huntite-type GdFe3(BO3)4 by vdW-DF2 (remark: in its own antiferromagnetic order) -> net magnetic moment 0.00 μB/formula unit
WMn2Ga (Fm-3m, no. 225) by HSE06 -> net magnetic moment 5.66 μB/formula unit
Th3Ge2 (P4/mbm, no. 127) by r²SCAN -> net magnetic moment 0.00 μB/formula unit
Na2Ti2SbO3(PO4)3 (P-1, no. 2) by r²SCAN -> net magnetic moment 0.00 μB/formula unit
LiFe(SO4)F (P21/c) by r2SCAN+U -> net magnetic moment 0.00 μB/formula unit
ThIrSb (F-43m, no. 216) by r²SCAN -> net magnetic moment 0.00 μB/formula unit
Fe4AlGeO8 (Cm) by r²SCAN -> net magnetic moment 0.00 μB/formula unit
WSeS (R3m, no. 160) by r2SCANh -> net magnetic moment 0.00 μB/formula unit
CaNiRu (Imma, no. 74) by r²SCAN -> net magnetic moment 0.80 μB/formula unit
MgVPt (F-43m, no. 216) by GGA-PBE -> net magnetic moment 0.00 μB/formula unit
LuMgIn (P-62m, no. 189) by GGA-PBE -> net magnetic moment 0.00 μB/formula unit
ThCr2Si2-type SrCo2P2 (I4/mmm) by GGA-PBE -> net magnetic moment 0.82 μB/formula unit
MoMnCdAl9 (P-6m2) by optB88-vdW (remark: another spin order may be lower) -> net magnetic moment 1.09 μB/formula unit
YCo9Si4 (I4/mcm) by r²SCAN -> net magnetic moment 10.05 μB/formula unit
ScRhP (Pnma) by GGA-PBE -> net magnetic moment 0.00 μB/formula unit
Sr2CuF6 (Pba2) by r2SCAN+U -> net magnetic moment 1.00 μB/formula unit
RuIr4Ni5 (P3m1, no. 156) by TM (remark: another spin order may be lower) -> net magnetic moment 2.57 μB/formula unit
AuCrF4 (P21/m, no. 11) by r²SCAN (remark: another spin order may be lower) -> net magnetic moment 3.0 μB/formula unit
Sr2Nd2O5 (R-3m, no. 166) by r²SCAN (remark: 4f moments left out) -> net magnetic moment 0.00 μB/formula unit
TlCuS2 (Pna21, no. 33) by GGA-PBE -> net magnetic moment 0.00 μB/formula unit
Sc2CuAl (P4/mmm, no. 123) by r2SCAN+rVV10 -> net magnetic moment 0.00 μB/formula unit
RbNaCdO2 (C2/m, no. 12) by r²SCAN -> net magnetic moment 0.00 μB/formula unit
CuMg6Ni11O18 (P-1, no. 2) by r2SCAN+U -> net magnetic moment 1.00 μB/formula unit
epsilon-FeSi (P213, no. 198) by r²SCAN (remark: the magnetic order is undecided) -> net magnetic moment 0.00 μB/formula unit
NaTlS2O6 (R3m, no. 160) by r²SCAN -> net magnetic moment 0.00 μB/formula unit
Ag5CuF8 (I-4, no. 82) by r2SCAN+U -> net magnetic moment 2.00 μB/formula unit
Ba2Mg4Zn3In (P-4m2) by r²SCAN -> net magnetic moment 0.63 μB/formula unit
MnSe (P63/mmc, no. 194) by HISS (remark: not the ground state) -> net magnetic moment 5.00 μB/formula unit
MnAsTe4 (P2/m) by r2SCAN+rVV10 -> net magnetic moment 2.66 μB/formula unit
LaCrTeO6 (P312, no. 149) by r²SCAN -> net magnetic moment 0.00 μB/formula unit
perovskite SrIrO3 (Pnma, no. 62) by r²SCAN -> net magnetic moment 0.99 μB/formula unit
YBiTe (P4/nmm, no. 129) by r²SCAN -> net magnetic moment 0.00 μB/formula unit